At the r2SCAN+rVV10 level, Na₅ICl₄ (space group I4/m) shows an electric field gradient V_zz at I of 0.36 ×10²¹ V/m², an electric field gradient asymmetry η at the iodine nucleus of 0.00, an I quadrupolar coupling magnitude of 5.96 MHz, a maximum iodine nuclear quadrupole resonance (NQR) frequency of 1.79 MHz, an electric field gradient V_zz at Cl of -0.65 ×10²¹ V/m² and an electric field gradient asymmetry η at the chlorine nucleus of 0.98.

At the DFT (r2SCAN) level, LaZn6 (space group Pnma) shows an electric field gradient V_zz at La of -3.88 ×10²¹ V/m², an electric field gradient asymmetry η at the lanthanum nucleus of 0.15, a La quadrupolar coupling magnitude of 19.3 MHz and a maximum lanthanum nuclear quadrupole resonance (NQR) frequency of 4.13 MHz.

According to r2SCAN+U, MgV₃(P₂O₇)₂ (space group P2₁/c) has an electric field gradient V_zz at Mg of 1.98 ×10²¹ V/m², an electric field gradient asymmetry η at the magnesium nucleus of 0.58, a Mg quadrupolar coupling magnitude of 9.53 MHz and a maximum magnesium nuclear quadrupole resonance (NQR) frequency of 2.70 MHz.

According to DFT (r2SCAN), CaPt₄In₆ (space group I4̄2m) has an electric field gradient V_zz at Ca of 2.98 ×10²¹ V/m², an electric field gradient asymmetry η at the calcium nucleus of 0.00, a Ca quadrupolar coupling magnitude of 2.94 MHz and a maximum calcium nuclear quadrupole resonance (NQR) frequency of 0.629 MHz.

According to DFT (r2SCAN), Ba₂Au₃Sn₄Bi (space group P4̄m2) has an electric field gradient V_zz at Ba of -3.23 ×10²¹ V/m², an electric field gradient asymmetry η at the barium nucleus of 0.37, a Ba quadrupolar coupling magnitude of 18.5 MHz, a maximum barium nuclear quadrupole resonance (NQR) frequency of 9.43 MHz, an electric field gradient V_zz at Bi of -40.9 ×10²¹ V/m² and an electric field gradient asymmetry η at the bismuth nucleus of 0.00.

According to DFT (r2SCAN), Co₂RhGa₃ (space group P4/mmm) has an electric field gradient V_zz at Co of -2.08 ×10²¹ V/m², an electric field gradient asymmetry η at the cobalt nucleus of 0.00, a Co quadrupolar coupling magnitude of 21.1 MHz, a maximum cobalt nuclear quadrupole resonance (NQR) frequency of 4.52 MHz, an electric field gradient V_zz at Rh of 1.72 ×10²¹ V/m² and an electric field gradient asymmetry η at the rhodium nucleus of 0.00.

At the r2SCAN+rVV10 level, CsPuVSe₄ (space group P2₁/m) shows an electric field gradient V_zz at Cs of 4.56 ×10²¹ V/m², an electric field gradient asymmetry η at the cesium nucleus of 0.98, a Cs quadrupolar coupling magnitude of 0.378 MHz, a maximum cesium nuclear quadrupole resonance (NQR) frequency of 0.073 MHz, an electric field gradient V_zz at V of -5.20 ×10²¹ V/m² and an electric field gradient asymmetry η at the vanadium nucleus of 0.19.

According to r2SCAN+rVV10, K₃Ac₃HfS₈ (space group R3̄m) has an electric field gradient V_zz at Hf of 2.51 ×10²¹ V/m², an electric field gradient asymmetry η at the hafnium nucleus of 0.00, a Hf quadrupolar coupling magnitude of 205 MHz and a maximum hafnium nuclear quadrupole resonance (NQR) frequency of 43.8 MHz.